I4/mcm Mo5Ge3(110) on Pnma SrH2(100) by r²SCAN+rVV10 (remark: this method failed a lab check: work of separation) → work per unit area to separate the interface into two free surfaces 1.85 J m-2
P-3m1 Sb2Te(0001) on Pm-3m VTc(111) by r²SCAN+rVV10 → work per unit area to separate the interface into two free surfaces 3.09 J m-2, shortest film–substrate distance 2.68 Å, contact potential difference (CPD) -0.02 eV
film of YSi2(001) [I41/amd] on FeF2(001) [P42/mnm] by r²SCAN+rVV10 (remark: this method failed a lab check: work of separation) → work per unit area to separate the interface into two free surfaces 0.94 J m-2
Pm-3m SrTl(100) on Pnma BaH2(100) by r²SCAN+rVV10 (remark: this method failed a lab check: work of separation) → work per unit area to separate the interface into two free surfaces 0.954 J m-2
film of Nb3Te(110) [Pm-3n] on Gd3GaO6(110) [Cmc21] by r²SCAN+rVV10 (remark: this method failed a lab check: work of separation) → work per unit area to separate the interface into two free surfaces 2.10 J m-2
film of Au(110) [Fm-3m] on Ca2Ta2O7(110) [Fd-3m] by r²SCAN+rVV10 (remark: this method failed a lab check: work of separation) → work per unit area to separate the interface into two free surfaces 0.599 J m-2
film of AlP(110) [F-43m] on SiGe(110) [F-43m], lattice match 2 by r²SCAN+rVV10 → reversible work per unit area to separate the interface into two free surfaces 1.81 J m-2, shortest cross-interface distance d_min 2.31 Å, interface dipole Δ -0.28 eV
film of Pt2Te3(0001) [R-3m] on AgInS2(101) [I-42d] by r²SCAN+rVV10 (remark: this method failed a lab check: work of separation) → work per unit area to separate the interface into two free surfaces 0.34 J m-2